Calculations on triclinic C4H10K2O12P4Zn2 [P-1] with r²SCAN+rVV10 yield a stiffness coefficient c44 of 19.7 GPa, a stiffness coefficient c55 of 27.0 GPa, a stiffness coefficient c66 of 26.9 GPa, a stiffness coefficient c14 of 3.5 GPa, a stiffness coefficient c15 of 0.0 GPa and a stiffness coefficient c16 of 2.4 GPa.
With r²SCAN+rVV10, we obtain for tetragonal Cs2CdI2Cl2 [I4/mmm] an occupation n_3p per Cl atom of 5.7 and a Cl 3p-band center vs. VBM (occupied states) of -1.80 eV.
With r²SCAN+rVV10, we obtain for R-3m CsICl2(01-12) on R-3m Sb2Te3(0001), fit 2 an interface separation energy of 0.152 J m-2, a minimum atom–atom distance between film and substrate of 3.33 Å and an interfacial dipole energy of 0.0729 eV.
With HSE06, we obtain for monoclinic RbScTi2O6 [C2/c] a calculated minimum direct energy gap of 4.93 eV and a calculated fundamental gap including spin–orbit effects of 4.89 eV.
Calculations on interstitial Li in RbHSO4 [Pc] with r²SCAN with HSE06 band edges (remark: further charges may be stable) yield a zero-phonon energy for hole capture at a centre of charge 0 of 4.37 eV, a structural relaxation energy after a defect of charge 0 captures a hole of 3.96 eV, an average phonon energy for hole capture in charge state 0 of 57 meV and a classical barrier for nonradiative hole capture in charge state 0 of 0.01 eV.
Calculations on Ta6RuRh [I4/mmm] with r2SCAN yield a real relative permittivity (n² − k²) at 633 nm of -6.2 and an imaginary permittivity ε″ at 633 nm of 23.
Calculations on the (110) surface of Hf3Au5 [P4/mmm] (9.9 Å film) with MACE-MPA-0 (machine-learned potential) yield a surface energy of 1.1 J m-2.
With r2SCAN, we obtain for tetragonal Pr3Si6N11 [P4bm] a frequency ω of the strongest infrared-active mode of 842 1/cm, an integrated molar absorption coefficient of the strongest IR band of 4236 km/mol, a total IR intensity of 26437 km/mol and an ωLO,max of 1181 1/cm.